LaFeNiAs2 (space group I-4m2) by r2SCAN meta-GGA => Vzz at the Ni nucleus 0.28 ×10²¹ V/m², η of the EFG at Ni 0.19, magnitude of the Ni quadrupole coupling constant 1.09 MHz, highest zero-field quadrupole resonance frequency of the Ni nuclei 0.547 MHz, Vzz at the As nucleus 5.89 ×10²¹ V/m², η of the EFG at As 0.32
Ca3LaTe4 (space group I4/mmm) by r2SCAN+rVV10 => Vzz at the La nucleus 1.82 ×10²¹ V/m², η of the EFG at La 0.00, magnitude of the La quadrupole coupling constant 9.08 MHz, highest zero-field quadrupole resonance frequency of the La nuclei 1.95 MHz
Ba2HCl2F (space group P4/nmm) by r2SCAN meta-GGA => Vzz at the H nucleus 0.00 ×10²¹ V/m², Vzz at the F nucleus 0.098 ×10²¹ V/m², η of the EFG at F 0.00
YPd2Al2 (space group I4/mmm) by r2SCAN meta-GGA => Vzz at the Al nucleus -0.75 ×10²¹ V/m², η of the EFG at Al 0.00, magnitude of the Al quadrupole coupling constant 2.65 MHz, highest zero-field quadrupole resonance frequency of the Al nuclei 0.795 MHz
Ag2TeSeS2 (space group Cc) by r2SCAN meta-GGA => Vzz at the Te nucleus -31.8 ×10²¹ V/m², η of the EFG at Te 0.21, Vzz at the Se nucleus 40.2 ×10²¹ V/m², η of the EFG at Se 0.11
CaYNi4Si4 (space group P4/mmm) by r2SCAN meta-GGA => Vzz at the Ni nucleus -0.32 ×10²¹ V/m², η of the EFG at Ni 0.84, magnitude of the Ni quadrupole coupling constant 1.27 MHz, highest zero-field quadrupole resonance frequency of the Ni nuclei 0.704 MHz
Ta4MnGe (space group P4/mcc) by r2SCAN meta-GGA => Vzz at the Ta nucleus 13.3 ×10²¹ V/m², η of the EFG at Ta 0.73, magnitude of the Ta quadrupole coupling constant 1020 MHz, highest zero-field quadrupole resonance frequency of the Ta nuclei 206 MHz, Vzz at the Mn nucleus -1.52 ×10²¹ V/m², η of the EFG at Mn 0.00
Cr2SeS2 (space group Immm) by r2SCAN meta-GGA => Vzz at the S nucleus -1.62 ×10²¹ V/m², η of the EFG at S 0.75, magnitude of the S quadrupole coupling constant 2.71 MHz, highest zero-field quadrupole resonance frequency of the S nuclei 1.48 MHz